DFT results

1. P₂TeSe₆ (R3): r2SCAN+rVV10 depth of the monolayer conduction band minimum below the vacuum level 4.27 eV, layer thickness between outermost atomic planes 3.50 angstrom, lattice strain on going from bulk to free-standing monolayer 0.0 %, centre-to-centre layer separation in the crystal 6.67 angstrom, nearest atom-pair distance across the interlayer gap 3.81 angstrom
2. Mn(H₂PO₄)₂·2H₂O (P2₁/c): r2SCAN+U+rVV10 depth of the monolayer conduction band minimum below the vacuum level 1.17 eV, layer thickness between outermost atomic planes 5.20 angstrom, centre-to-centre layer separation in the crystal 4.34 angstrom, nearest atom-pair distance across the interlayer gap 1.63 angstrom
3. InSiS₃ (P3̄1m): r2SCAN+rVV10 depth of the monolayer conduction band minimum below the vacuum level 4.23 eV, layer thickness between outermost atomic planes 3.36 angstrom, lattice strain on going from bulk to free-standing monolayer 0.0 %, centre-to-centre layer separation in the crystal 6.55 angstrom, nearest atom-pair distance across the interlayer gap 3.79 angstrom
4. Ga₂ZrI₆ (R3̄): r2SCAN+rVV10 depth of the monolayer conduction band minimum below the vacuum level 4.07 eV, layer thickness between outermost atomic planes 3.35 angstrom, lattice strain on going from bulk to free-standing monolayer 0.0 %, centre-to-centre layer separation in the crystal 6.58 angstrom, nearest atom-pair distance across the interlayer gap 4.16 angstrom
5. Re3Se4Cl (P-1): r2SCAN+rVV10 depth of the monolayer conduction band minimum below the vacuum level 5.23 eV, layer thickness between outermost atomic planes 7.90 angstrom, centre-to-centre layer separation in the crystal 8.11 angstrom, nearest atom-pair distance across the interlayer gap 3.23 angstrom
6. C₅H₆O₇U (P2₁): r2SCAN+rVV10 depth of the monolayer conduction band minimum below the vacuum level 4.72 eV, layer thickness between outermost atomic planes 5.23 angstrom, centre-to-centre layer separation in the crystal 4.88 angstrom, nearest atom-pair distance across the interlayer gap 2.26 angstrom